crystal	symmetry	functional	remark	net magnetic moment [μB per formula unit]
chromium orthoniobate	Pnc2	PBE	-	3.0
CaAl2O4	Fd-3m	r2SCAN	-	0.00
NaLi₂Fe₃O₆	C2/m	r2SCAN	other calculations of this phase find no net moment	15.0
FeAs₂O₆	P-31m	r²SCAN+U	-	0.00
YHfSnN₃	Pnma	r²SCAN+rVV10	-	0.00
Sm₃GaO₆	Cmc2₁	r2SCAN	4f moments left out	0.00
Bi₂FeGaO₆	P1	r²SCAN+U	-	0.00
CrTaAs₂	P-3m1	HSE06	-	0.00